Simulation summary

## 2D heterostructure PtSSe/phosphorene
HSE06 with r2SCAN's spin-orbit shift results
calculated bandgap of phosphorene: 1.55 eV
calculated bandgap of PtSSe: 2.11 eV

## 2D heterostructure PtS2/Mo0.25W0.75S2
HSE06 with r2SCAN's spin-orbit shift results
calculated bandgap of Mo0.25W0.75S2: 2.05 eV
calculated bandgap of PtS2: 2.62 eV

## MoSTe on PtTeS
HSE06 with r2SCAN's spin-orbit shift results
remark: unreliable, as it has next to no gap
calculated bandgap of PtTeS: 1.23 eV
calculated bandgap of MoSTe: 1.49 eV

## GeS on MoTeS
HSE06 with r2SCAN's spin-orbit shift results
calculated bandgap of MoTeS: 1.49 eV
calculated bandgap of GeS: 2.38 eV